Computed values

r²SCAN+rVV10 gives Rb2Tc3Se6 (C2/c, #15) a hull distance of 0.0 meV per atom, a cohesive energy of 4.32 eV/atom and a mass per unit volume of 5.66 g/cm³.

HISS gives Ti2TaAl3 (Cmmm, #65) a computed band gap E_g of 0.00 eV.

r2SCAN gives amorphous B0.8Si0.2O1.6 on monolayer MoS2 (remark: a learned potential made the glass; this method failed its lab check) a volumetric mass density of the gate dielectric of 1.681 g/cm³ and an optical dielectric constant of the insulator of 1.969.

r²SCAN+rVV10 gives amorphous HfO2–Sc2O3 (87.6 mol% HfO2, 12.4 mol% Sc2O3) (remark: a learned potential made the glass) a mean Born effective charge (BEC) on hafnium atoms of 4.96 e, a mean Born effective charge (BEC) on oxygen atoms of -2.49 e and a mean Born effective charge (BEC) on scandium atoms of 3.82 e.